Computed values

| compound | symmetry | case | functional | remark | result |
|---|---|---|---|---|---|
| K$_{2}$HSBr | No. 11 | - | r2SCAN | without LO-TO splitting | highest Γ-point phonon frequency 2660 1/cm |
| Cu$_{4}$Te$_{2}$SeS | No. 121 | - | r2SCAN | metallic, and in good metals electrons carry most of the heat | Pugh ratio (K/G) 4.72; v$_{l}$ 3.95 km s⁻¹; transverse wave speed c$_{T}$ 1.61 km s⁻¹; average speed of sound 1.82 km s⁻¹; Debye temp. 195 K; lower limit of lattice thermal conductivity 0.52 W m-1 K-1 |
| YCoGe$_{2}$ | No. 63 | - | r2SCAN | - | average Bader volume of Y 15.6 Å³; average Bader volume of Co 14.3 Å³; average Bader volume of Ge 20.1 Å³ |
| CsMgBi | No. 198 | - | r2SCAN | - | computed min. direct gap 0.99 eV |
| Cd$_{3}$Sn$_{2}$SeTe$_{4}$ | No. 107 | - | PBEsol | - | lowest zone-center optical phonon frequency (negative if imaginary) -45.18 1/cm |
| TlAlGeS3 | P21/m | - | r2SCAN | - | m$_{h}$* along b 0.39 m_e; m* of holes at 7° from the a-axis 0.40 m_e; m$_{h}$* (7° from c*) 2.3 m_e |
| CuPt-ordered InGaP2 | R3m | Ga on In's site, in the growth that favours it most | r2SCAN with HSE06 band edges | Its formation energy is below zero at every Fermi level, so either the crystal takes up this defect in bulk, or a competing phase that would limit it isn't listed | defect formation energy at the valence band maximum (q = 0) -0.11 eV |
| Pt2AgB | R3m | (11-20) surface, 9.1 Å film | r2SCAN | - | surface energy σ 1.37 J/m2 |